Calculated properties

Within r2SCAN, a cubic Mo3Re2C(100) slab (P4132) is found to have a WF of 4.4 eV.

Holes in orthorhombic BaY2O4 (Pnma) was studied in HSE06 + SOC, where its Seebeck coefficient α for a doping density of 1e+18/cm³ at 300 K equals 674 μV/K, its Seebeck coefficient α for a doping density of 1e+19/cm³ at 300 K equals 476 μV/K, its Seebeck coefficient α for a doping density of 1e+20/cm³ at 300 K equals 283 μV/K and its Seebeck coefficient α for a doping density of 1e+21/cm³ at 300 K equals 112 μV/K.

Within r2SCAN, orthorhombic Ba4MnGa2S6F4 (Cmce) is found to have a calculated min. direct gap of 2.69 eV.

MnPd2As (Fm-3m) was studied in r2SCAN, where its interband ε2 at 0.5 eV equals 27, its interband ε2 at 0.75 eV equals 25, its interband ε2 at 1 eV equals 19, its interband ε2 at 1.25 eV equals 15, its interband ε2 at 1.5 eV equals 15 and its interband ε2 at 2 eV equals 17.

trigonal Sr5Bi2Te2S6 (P-3m1) was studied in r2SCAN and r2SCAN+rVV10, where its largest ωLO among the polar modes equals 290 1/cm.

CB electrons in monoclinic In2AlAsSe3 (Cm) was studied in r2SCAN + SOC, where its Seebeck coefficient α for a doping density of 1e+18/cm³ at 600 K equals -349 μV/K, its Seebeck coefficient α for a doping density of 1e+19/cm³ at 600 K equals -168 μV/K and its Seebeck coefficient α for a doping density of 1e+20/cm³ at 600 K equals -65 μV/K.

Within r2SCAN, ZnAl2Se4 (I-4) (remark: signs depend on the cell's orientation) is found to have a lattice contribution to the linear electro-optic coefficient r41 of -0.23 pm/V, a lattice contribution to the linear electro-optic coefficient r63 of -0.08 pm/V, a lattice contribution to the linear electro-optic coefficient r51 of 0.05 pm/V and a lattice contribution to the linear electro-optic coefficient r13 of -0.04 pm/V.

LaFe5P3 (Cmcm) was studied in r2SCAN, where its electron occupation of the 3p subshell per phosphorus atom equals 3.9 and its mean energy of the filled phosphorus 3p states measured from the Fermi level equals -4.78 eV.

Within r2SCAN, tetragonal TlBa2YF8 (I-4m2) is found to have a conduction-band effective mass of 1.40 m_e.

a triclinic AgFe2Mo3O12(001) slab (P-1) (2 O termination above O and FeO) was studied in r2SCAN+U, where its surface energy σ equals 0.3 J/m².

tetragonal YCu4 (I4/mmm) was studied in r2SCAN, where its worst-axis ρ0λ equals 14.9 ×10⁻¹⁶ Ω m².

trigonal Cs3KPo2O6 (P-3m1) was studied in HSE06, where its calculated min. direct gap equals 4.47 eV, its calculated band-gap energy (incl. SOC) equals 4.28 eV and its calculated Eg^dir (with SOC) equals 4.29 eV.